formula & symmetry & method & result \\
\hline
trigonal InCrVCl$_6$ & No. 149 & r2SCAN+U+rVV10 & electron mass (in the ab plane) 4.0 m_e; electron mass (along c) 1.9 m_e \\
NbSeBr3 & P2/c & r2SCAN+rVV10 & electron mass (at 2° from the normal to the ab plane) 0.82 m_e; electron mass (at 2° from a) 4.2 m_e; electron mass (along b) 5.0 m_e \\
TlTi2F7 & Cmmm & r2SCAN+U & electron mass (along c) 2.4 m_e; electron mass (along a) 19 m_e \\
monoclinic C$_8$H$_8$ClNO & No. 9 & r2SCAN+rVV10 & electron mass (along b) 3.9 m_e; electron mass (at 10° from [10−1]) 4.1 m_e; electron mass (at 21° from [101]) 12 m_e \\
trigonal TlSb(SO$_4$)$_2$ & No. 147 & DFT (r2SCAN) & electron mass (in the ab plane) 2.1 m_e; electron mass (along c) 1.6 m_e \\
orthorhombic C$_{10}$H$_{10}$N$_2$ & No. 43 & r2SCAN+rVV10 & electron mass (along b) 2.7 m_e; electron mass (along c) 4.1 m_e; electron mass (along a) 16 m_e \\
NaLi2TiBr6 & P1 & r2SCAN+U+rVV10 & electron mass (at 4° from [110]) 5.2 m_e; electron mass (at 9° from [1−10]) 9.2 m_e; electron mass (at 10° from the normal to the ab plane) 29 m_e \\
triclinic Ba$_2$YGaS$_5$ & No. 2 & r2SCAN+rVV10 & electron mass (at 2° from b) 0.37 m_e; electron mass (at 9° from the normal to the bc plane) 0.65 m_e; electron mass (at 10° from the normal to the ab plane) 1.2 m_e \\
triclinic YZr$_9$O$_{20}$ & No. 1 & DFT (r2SCAN) & electron mass (at 5° from b) 8.5 m_e \\
rhombohedral KPmO$_2$ & No. 166 & DFT (r2SCAN) & electron mass (in the ab plane) 0.70 m_e; electron mass (along c) 0.69 m_e \\
PuNiMgO6 & C2/c & r2SCAN+U & electron mass (along b) 2.0 m_e; electron mass (at 28° from [101]) 4.4 m_e; electron mass (at 2° from [10−1]) 23 m_e \\
pseudo-hollandite TlCr$_5$Se$_8$ & - & DFT (r2SCAN) & electron mass (at 18° from the normal to the bc plane) 0.96 m_e; electron mass (along b) 1.1 m_e; electron mass (at 18° from c) 4.2 m_e \\